Ba2HfZrO6 (P4/mmm); r²SCAN+D3(BJ)-ATM; conventional cell volume 146.4 Å³; number of formula units Z 1
VCu2Zn (Pmma); r2SCAN meta-GGA; volume of the conventional unit cell (Z = 4) 198.9 Å³
Mg2Cu (P6222); EAM (force field) (remark: doubtful: it relaxed to a cell whose proportions differ from the given one's by over 8%); cell volume V (Z = 6) 352.8 Å³
YScSi (I4/mmm); r2SCAN meta-GGA; cell volume V 274.9 Å³; number of formula units Z 4